Simulation summary

* TaLiO2 (space group P63/mmc), element: Li: r2SCAN, harmonic ratio of the lowest phonon gap's upper edge to its lower (1 if there is no gap) by r2SCAN 1, zero-point energy by r2SCAN 70.1 meV per atom, vibrational entropy at 298 K by r2SCAN 63.6 J/(mol K), mean frequency of Li's vibrations by r2SCAN 340 cm⁻¹, mean force constant of Li by r2SCAN 50 N/m, root-mean-square displacement of Li along one axis at 0 K by r2SCAN 0.0868 Å
* Cd7Mg8PbO16 (space group P-1): a learned potential, harmonic, on a structure that the potential relaxed and DFT didn't ratio of the lowest phonon gap's upper edge to its lower (1 if there is no gap) by a learned potential 1, zero-point energy by a learned potential 55.3 meV per atom, vibrational entropy at 298 K by a learned potential 688 J/(mol K)
* Ca(ClO2)2 (space group Ccce): r2SCAN+rVV10 isochoric heat capacity (50 K) 23.8 J/(mol K), isochoric heat capacity (100 K) 68.6 J/(mol K), isochoric heat capacity (200 K) 115.5 J/(mol K), isochoric heat capacity (298 K) 136.5 J/(mol K), isochoric heat capacity (600 K) 161.0 J/(mol K), isochoric heat capacity (1000 K) 169.4 J/(mol K)
* Ir2TiHfLa (space group I-4m2): DFT-r2SCAN energy above hull 20 meV/atom, cohesive energy 6.71 eV/atom, states at Fermi level 0.92 per eV per atom, unenhanced Sommerfeld coefficient 10.80 mJ/(mol K²), density 11.7 g/cm³, formation energy with spin-orbit coupling -0.873 eV/atom